{"formula": "MgHgTe₂ (110) surface", "sg": "I4̄2d", "case": "13.7 Å film", "xc": "r²SCAN", "surface formation energy [J/m2]": 0.26}
{"formula": "WMo₃ (201̄) surface", "sg": "C2/m", "case": "Mo-terminated, with Mo, W, Mo, Mo, Mo, Mo, W and W beneath", "xc": "r²SCAN", "surface formation energy [J/m2]": 3.73}